First-principles data

At the r2SCAN, from the optical spectrum level, monoclinic MoNb8Ti2 (C2/m, No. 12) shows a plasma energy of the free electrons of 4.62 eV.
At the r2SCAN, from the optical spectrum level, SmMo6S8 (R-3) shows a plasma energy of the free electrons of 1.45 eV.